Calculated properties

We ran r2SCAN on SrCa(OH)$_{2}$Br$_{2}$ [P3m1] and found that its hole mass (in the ab plane) is 1.8 m_e and its hole mass (along c) is 21 m_e.